formula & space group & functional & cell volume [Å³] & number of atoms in the cell \\
\hline
Nb2AsP & Cm, #8 & AM05 & 261.8 & 16 \\